Simulation summary

compound, method, remark, result
Ti2CCl2–GaSe monolayer interface, r²SCAN+rVV10, -, unrelaxed work of separation 0.223 J/m²; spacing 3.491 Å; work function of the contact 4.629 eV; change of vacuum level on adding the sheet 0.047 eV
monolayer GaS on In(001), r²SCAN+rVV10, -, unrelaxed work of separation 0.278 J/m²; spacing 3.42 Å; work function of the contact 4.04 eV; change of vacuum level on adding the sheet 0.00768 eV
monolayer SnS on CoSi2(111), r²SCAN+rVV10, -, unrelaxed work of separation 0.581 J/m²; spacing 2.73 Å; work function of the contact 5.19 eV; change of vacuum level on adding the sheet -0.728 eV
NbC(100)–WS2 monolayer interface, r²SCAN+rVV10, -, unrelaxed work of separation 0.633 J/m²; spacing 3.019 Å; work function of the contact 3.686 eV; change of vacuum level on adding the sheet 0.384 eV
Sn(101)–HfS2 monolayer interface, r²SCAN+rVV10, -, unrelaxed work of separation 0.379 J/m²; spacing 2.922 Å; work function of the contact 4.379 eV; change of vacuum level on adding the sheet 0.749 eV
monolayer HfS2 on TiSe2, r²SCAN+rVV10, -, unrelaxed work of separation 0.266 J/m²; spacing 3.251 Å; work function of the contact 5.512 eV; change of vacuum level on adding the sheet -0.030 eV
VTe2–WS2 monolayer interface, r²SCAN+rVV10, -, unrelaxed work of separation 0.280 J/m²; spacing 3.61 Å; work function of the contact 4.84 eV; change of vacuum level on adding the sheet 0.0435 eV
monolayer HfSe2 on NiAl(110), r²SCAN+rVV10, -, unrelaxed work of separation 0.365 J/m²; spacing 3.19 Å; work function of the contact 4.89 eV; change of vacuum level on adding the sheet 0.165 eV
Mg(0001)–MoSSe monolayer (Se side down) interface, r²SCAN+rVV10, -, unrelaxed work of separation 0.504 J/m²; spacing 2.80 Å; work function of the contact 3.85 eV; change of vacuum level on adding the sheet 1.09 eV
VS2–WSSe monolayer (S side down) interface, r²SCAN+rVV10, -, unrelaxed work of separation 0.343 J/m²; spacing 3.144 Å; work function of the contact 5.686 eV; change of vacuum level on adding the sheet -0.933 eV
Ni(111)–SnS2 monolayer interface, r²SCAN+rVV10, the sheet didn't stay whole, unrelaxed work of separation 3.010 J/m²; spacing 1.731 Å; work function of the contact 5.005 eV; change of vacuum level on adding the sheet 0.216 eV
VTe2–GaTe monolayer interface, r²SCAN+rVV10, -, unrelaxed work of separation 0.230 J/m²; spacing 3.84 Å; work function of the contact 4.825 eV; change of vacuum level on adding the sheet -0.102 eV
Ru(10-10)–ZrS2 monolayer interface, r²SCAN+rVV10, the sheet didn't stay whole, unrelaxed work of separation 2.479 J/m²; spacing 1.605 Å; work function of the contact 4.840 eV; change of vacuum level on adding the sheet 0.493 eV
Ta(110)–SnS monolayer interface, r²SCAN+rVV10, the sheet didn't stay whole, unrelaxed work of separation 5.104 J/m²; work function of the contact 4.967 eV; change of vacuum level on adding the sheet -0.487 eV
Tl(0001)–α-In2Se3 monolayer (octahedral In down) interface, r²SCAN+rVV10, -, unrelaxed work of separation 0.624 J/m²; spacing 2.89 Å; work function of the contact 3.63 eV
monolayer SnSe2 on NiAl(110), r²SCAN+rVV10, the sheet didn't stay whole, unrelaxed work of separation 4.205 J/m²; spacing 1.949 Å; work function of the contact 4.891 eV; change of vacuum level on adding the sheet 0.607 eV
Ti(10-10)–GeS monolayer interface, r²SCAN+rVV10, the sheet didn't stay whole, unrelaxed work of separation 3.87 J/m²; spacing 1.37 Å; work function of the contact 3.94 eV; change of vacuum level on adding the sheet 0.400 eV
monolayer PtTe2 on WSi2(110), r²SCAN+rVV10, -, unrelaxed work of separation 1.389 J/m²; spacing 2.631 Å; work function of the contact 4.263 eV
VSe2–PdS2 monolayer interface, r²SCAN+rVV10, -, unrelaxed work of separation 0.296 J/m²; spacing 3.14 Å; work function of the contact 5.22 eV; change of vacuum level on adding the sheet -0.0552 eV
monolayer Bi2Te3 on PtTe2, r²SCAN+rVV10, -, unrelaxed work of separation 0.265 J/m²; spacing 3.48 Å; work function of the contact 4.43 eV; change of vacuum level on adding the sheet 0.0143 eV
monolayer GaS on Ag(111), r²SCAN+rVV10, -, unrelaxed work of separation 0.437 J/m²; spacing 2.892 Å; work function of the contact 4.583 eV; change of vacuum level on adding the sheet -0.544 eV
Sn(101)–MoS2 monolayer interface, r²SCAN+rVV10, -, unrelaxed work of separation 0.405 J/m²; spacing 3.134 Å; work function of the contact 4.128 eV; change of vacuum level on adding the sheet 0.455 eV
VN(100)–InSe monolayer interface, r²SCAN+rVV10, -, unrelaxed work of separation 0.423 J/m²; spacing 3.11 Å; work function of the contact 3.80 eV; change of vacuum level on adding the sheet 0.356 eV
Ag(111)–SnS2 monolayer interface, r²SCAN+rVV10, -, unrelaxed work of separation 0.902 J/m²; spacing 2.39 Å; work function of the contact 4.50 eV; change of vacuum level on adding the sheet 0.564 eV